First-principles data

We ran r²SCAN+rVV10, quasi-harmonic to first order, at constant pressure, with the electrons' part, if any on MoTe3O9 [P31c, No. 159] and found that its heat capacity at constant pressure at 300 K (r2SCAN) is 251 J/(mol K).